tetragonal Rb₃NbO₈ in I4̄2m, No. 121 by DFT-LDA -> unit cell volume (Z = 2) 367.0 Å³
tetragonal NbCo₄Al₅ in P4/mmm, No. 123 by GGA-PBEsol -> cell volume 123.2 Å³, number of formula units Z 1
orthorhombic Cd₈S₃O₂SeTe₂ in Pmm2, No. 25 by GGA-PBEsol -> unit-cell volume 396.6 Å³, number of formula units Z 1
tetragonal Zr₂WSi₂ in P4/mbm, No. 127 by r²SCAN -> unit-cell volume 170.3 Å³, number of formula units Z 2
monoclinic Ba₂Cd(BO₃)₂ in C2/m, No. 12 by r²SCAN -> unit cell volume 300.3 Å³, number of atoms in the cell 22
monoclinic BaAuNiF₆ in C2, No. 5 by MACE-MPA-0 (machine-learned potential) -> volume of the unit cell 323.1 Å³, number of formula units Z 2, volume per atom 17.95 Å³
rhombohedral Ba₇OTe₆ in R3̄, No. 148 by r2SCAN+rVV10 -> cell volume (hexagonal axes) 1665 Å³, number of atoms in the cell 42
orthorhombic Pt₂B in Fddd, No. 70 by r²SCAN -> conventional cell volume (48 atoms) 629.3 Å³
triclinic Ti₂PoO₆ in P1̄, No. 2 by r2SCANh -> cell volume 221.9 Å³, number of atoms in the cell 18, volume per atom 12.33 Å³
monoclinic Nb₄Ru₅Co in C2/m, No. 12 by PET-OMat-S (machine-learned potential) -> conventional cell volume (Z = 2) 307.6 Å³
hexagonal SiSb in P6/mmm, No. 191 by r²SCAN -> volume of the conventional unit cell 45.23 Å³, number of atoms in the cell 2
tetragonal Sr₂RhZnN in P4/mmm, No. 123 by WC -> cell volume V 105.0 Å³, number of formula units Z 1
Ta2Nb2GeSi in P4mm by r²SCAN -> unit-cell volume (6 atoms) 100.3 Å³
ε-Bi₂O₃ in Pccn, No. 56 by PET-OMAD-S+D3(BJ) (machine-learned potential) -> conventional cell volume 325.7 Å³, number of atoms in the cell 20
orthorhombic ordered Cd₀.₅Hg₀.₅Se in Pmn2₁, No. 31 by Stillinger-Weber (force field) -> cell volume (8 atoms) 223.3 Å³
Fe2BP3O12 in P63/m by r2SCAN+U -> volume of the unit cell 416.2 Å³, number of formula units Z 2